Na2Sb2SeS3 in R-3m by PBEsol (remark: doubtful: the cell's symmetry or starting geometry may have kept it from a lower structure) -> energy difference ΔE with respect to the Pm ordered configuration 4.438 meV/atom
crystalline Ru3Ti/ZrO2, with 4.5 interfacial O atoms per nm² by r2SCAN (remark: a learned potential made the glass) -> vacuum WF of the gate electrode with the dielectric removed 4.902 eV, unrelaxed W_sep 3.374 J/m^2